DFT results

| formula | symmetry | case | theory | result |
|---|---|---|---|---|
| tetragonal PtAg₆ | I4/mmm | using the NiAg₆ cell parameters | DFT-PBEsol | mean nearest-neighbour distance 2.792 Å; mean distance between the platinum site and the 12 closest atoms 2.793 Å |
| tetragonal LiBaBi(100) surface | P4/nmm | 7.5 Å thin film | DFT-PBEsol | mean nearest-neighbour distance 2.967 Å; slab thickness between the outermost nuclei 7.034 Å; shortest interatomic contact 2.695 Å |
| RhAsTe | P213 | (001) surface, 9.2 Å film | DFT-PBEsol | mean nearest-neighbour distance 2.458 Å; slab thickness between the outermost nuclei 7.705 Å; shortest interatomic contact 2.378 Å |
| cubic Ru₂Si₃Ge | Pn3̄m | using the Co₂Si₃Ge cell parameters | DFT-r2SCAN | mean nearest-neighbour distance 2.329 Å; mean distance between the ruthenium site and the 8 closest atoms 2.329 Å |
| tetragonal Pd₃NiCu₂(110) surface | P4/mmm | 4.1 Å thin film | DFT-PBEsol | mean nearest-neighbour distance 2.500 Å; slab thickness between the outermost nuclei 2.036 Å; shortest interatomic contact 2.478 Å |
| orthorhombic Ag₂TlAsS₄(010) surface | I222 | 16.9 Å thin film | DFT-r2SCAN | mean nearest-neighbour distance 2.397 Å; slab thickness between the outermost nuclei 16.30 Å; shortest interatomic contact 2.148 Å |
| orthorhombic NiV₂O₆ (nickel metavanadate) | Amm2 | (010) facet, 8.0 Å thin film | DFT-HSE06 | mean nearest-neighbour distance 1.715 Å; slab thickness between the outermost nuclei 7.756 Å; shortest interatomic contact 1.542 Å |
| tetragonal AgBiSiSe₄ | I4̄ | using the AgInSiSe₄ cell parameters | DFT-r2SCAN | mean nearest-neighbour distance 2.412 Å; mean distance between the bismuth site and the 4 closest atoms 2.823 Å |